Simulation summary

Calculations on hexagonal Pt3W (P63/mmc) with r2SCAN meta-GGA yield an optical reflectance for 589 nm light of 59.34 %, a refractive index at a wavelength of 589 nm of 4.195, an extinction coefficient κ (λ = 589 nm) of 3.779, a refractive index at a wavelength of 193 nm of 1.387 and an extinction coefficient κ (λ = 193 nm) of 2.141.
With r2SCAN meta-GGA, we obtain for monoclinic NbInP2O8 (C2/m) (under 6 GPa) (remark: doubtful: the result may have an error that comes from the set-up or the analysis) an optical reflectance for 589 nm light of 5.103 %, a refractive index at a wavelength of 589 nm of 1.564 and an extinction coefficient κ (λ = 589 nm) of 0.135.